compound  symmetry  theory  remark  result
MoZr2O6  No. 12  PBEsol  other calculations of this phase find no net moment  net magnetic moment 1.97 μB per formula unit
FeClF2  No. 136  r2SCAN+U  -  magnetic moment 0.00 μB per formula unit
MnLi2Br4  No. 141  r2SCAN+U+rVV10  -  net moment per formula unit 0.00 μB
MoReTe4  P-6m2  PBE  another spin order may be lower  total spin moment 0.72 μB/formula unit
FeGaSi  Pmmm  r2SCAN+rVV10  -  total magnetization per formula unit 0.00 μB
NbLi5O4  No. 13  r2SCAN  -  magnetic moment per formula unit 0.00 μB
MoF6·H2O  No. 5  r2SCAN+rVV10  -  total spin moment per formula unit 0.00 μB
Ni6NbTa  No. 187  r2SCAN  -  magnetic moment 0.00 μB per formula unit
Ni3Co4Ir  No. 156  LDA  another spin order may be lower  net moment per formula unit 8.21 μB
Al4Ag3  No. 166  r2SCAN  -  magnetic moment per formula unit 0.00 μB
TiNdKO4  No. 129  r2SCAN+rVV10  4f moments left out  magnetic moment 0.00 μB/formula unit
NiCoPt2  No. 119  PBE  another spin order may be lower  net moment 3.20 μB/formula unit
calcite-type InBO3  No. 167  r2SCANh  -  magnetic moment 0.00 μB/formula unit
ReTaBaNaO6  No. 216  PBEsol  -  total magnetic moment 0.00 μB/formula unit
Y2LaSr2Se4I2  No. 156  r2SCAN+rVV10  -  M_tot 0.00 μB per formula unit
MnLaSb2  No. 129  HSE06  -  total spin moment 0.00 μB/formula unit
PbMn3Ge2  No. 191  rMGGAC  another spin order may be lower  total magnetic moment 7.92 μB per formula unit
BiAu2Cs5  No. 12  PBE  -  net moment 0.00 μB/formula unit
Ga4Au3NaS8  No. 3  r2SCANh  -  magnetic moment 0.00 μB per formula unit
V2TaFeO8  No. 44  r2SCAN+U  the magnetic order is undecided  M_tot 3.0 μB per formula unit
Cs2Pd9Pt4Rh2Te30  P-3  r2SCAN+rVV10  -  net magnetic moment 0.00 μB/formula unit
NiPdFePt  No. 10  HISS  another spin order may be lower  total magnetization per formula unit 4.85 μB
Be36SiC35N72  No. 121  r2SCAN  -  magnetic moment 0.00 μB/formula unit
CuAlSn2  Cmce  r2SCAN  -  total spin moment 0.00 μB/formula unit